* Ag8Al2Sn (C2/m, monoclinic), 119Sn Mössbauer spectrum: r²SCAN δIS (Sn, rel. to CaSnO3 or SnO2) 2.05 mm/s
* RhPd (R-3m, rhombohedral): r²SCAN smallest rhodium–rhodium separation d_min 2.63 Å, smallest palladium–palladium separation d_min 2.73 Å
* Cs3HgSn4 (Pmmn, orthorhombic): r²SCAN DOS at EF 0.39 per eV per atom
* ordered Al0.2In0.8P0.8Sb0.2 (P1, triclinic): PET-MAD-S 1.6 (machine-learned potential) bulk modulus B 62 GPa
* CsNaSeCl6 (P312, trigonal): r²SCAN+rVV10 electric field gradient Vzz at Cs -5.80 ×10²¹ V/m², electric field gradient asymmetry η at the cesium nucleus 0.00, Cs quadrupolar coupling magnitude 0.481 MHz, highest nuclear quadrupole resonance frequency of cesium 0.103 MHz, electric field gradient Vzz at Na 0.40 ×10²¹ V/m², electric field gradient asymmetry η at the sodium nucleus 0.00
* SrZn4Ge(21-30) (P-6m2, hexagonal): r²SCAN surface energy γ 0.71 J m⁻²
* Ba3SeO6 (R-3, rhombohedral): r²SCAN F_vib(50 K) 54 meV/atom, F_vib(100 K) 51 meV/atom, F_vib(200 K) 36 meV/atom, F_vib(298 K) 12 meV/atom, F_vib(600 K) -97 meV/atom, F_vib(1000 K) -300 meV/atom
* Ca2Pt3GaAl4 (P-4m2, tetragonal): r²SCAN bulk resistivity times mean free path along the axis where the product is largest 28.0 ×10⁻¹⁶ Ω m²